DFT results

rhombohedral Bi2Te3 (space group R-3m), N on Te's site, site 6c at 0 0 0.21, in the growth that favours it most by r2SCAN+rVV10 with HSE06 band edges → formation energy with Fermi level in mid gap 3.07 eV
SrAl2GeO6 (space group C2/c), N on O's site, site 8f at 0.14 0.21 0.7, in the growth that favours it most by r2SCAN with HSE06 band edges → formation energy with Fermi level in mid gap 3.22 eV
In7AlP8 (space group F-43m), Er on In's site, site 24g at 0.0 0.25 0.25, in the growth that favours it most by r2SCAN+rVV10 with HSE06 band edges → formation energy with Fermi level in mid gap 1.68 eV
stannite Cu₂GeHgS₄, V_S defect, under the most favorable growth conditions for the defect by r2SCAN with HSE06 band edges → formation energy with Fermi level in mid gap 1.03 eV
BiO₃Rh (space group No. 62), V_O defect, position 8d, fractional coordinates 0.19, 0.54, 0.67, growth limit with the lowest E_form for this defect by r2SCAN with HSE06 band edges → formation energy with Fermi level in mid gap 1.59 eV
BRbSe₃ (space group No. 14), Sb_Se defect, 4e site, x = 0.44, y = 0.68, z = 0.68, in the growth limit that most favours the defect by r2SCAN+rVV10 with HSE06 band edges → formation energy with Fermi level in mid gap 1.19 eV
CdO (space group Fm-3m), Ag on Cd's site, in the growth that favours it most by r2SCAN with HSE06 band edges (remark: further charges may be stable) → formation energy with Fermi level in mid gap 0.72 eV
stannite copper zinc germanium sulfide, Al_Zn defect, under the most favorable growth conditions for the defect by r2SCAN with HSE06 band edges → formation energy with Fermi level in mid gap 0.65 eV